First-principles data

With r2SCAN+rVV10, we obtain for Bi2P4O13 (C2/c, No. 15) a unit cell volume (76 atoms) of 1037 Å³.
With HSE06, we obtain for Hf2Mn (I4/mmm, No. 139) a unit-cell volume (Z = 2) of 108.9 Å³.
Calculations on LuFeGe2 (Cmcm, No. 63) with r2SCAN+rVV10 yield a unit cell volume of 271.5 Å³ and a number of formula units Z of 4.
Calculations on Al3InN2PAs (Pmm2, No. 25) with r2SCAN yield a unit-cell volume of 131.6 Å³ and a number of formula units Z of 1.
With PBEsol, we obtain for chalcopyrite AgInSe2 (I-42d) a volume of the conventional unit cell of 436.6 Å³ and a number of formula units Z of 4.
With r2SCAN, we obtain for Ra2AcTaO6 (R-3, No. 148) a conventional cell volume (hexagonal axes, Z = 3) of 520.8 Å³.
With PBEsol, we obtain for InGaAl2Sb2As2 (Cm) a unit cell volume (16 atoms) of 433.7 Å³ and a volume per atom of 27.10 Å³.
Calculations on Zr2Ni6Rh (C2/m, No. 12) with r2SCAN yield a volume of the conventional unit cell (18 atoms) of 237.2 Å³ and a volume per atom of 13.18 Å³.
Calculations on Zr4NiSi (P4/mcc, No. 124) with r2SCAN yield a volume of the unit cell (Z = 2) of 227.6 Å³ and a volume per atom of 18.97 Å³.
With SevenNet-l3i5 (machine-learned potential), we obtain for SnSi5Ge6 (C2, No. 5) a unit cell volume of 550.5 Å³ and a number of atoms in the cell of 24.
Calculations on RuPb2 (I4/mcm, No. 140) with r2SCAN+SOC yield a conventional cell volume of 260.6 Å³ and a number of formula units Z of 4.
Calculations on K2AlH5 (P4/mmm, No. 123) with r2SCAN yield a cell volume V of 123.2 Å³ and a number of atoms in the cell of 8.